crystal	symmetry	theory	remark	total spin moment [μB per formula unit]
NaCrSi2O6	#15	rev-vdW-DF2	in its own antiferromagnetic order	0.00
C2N2SF2	#11	r²SCAN+D4	-	0.00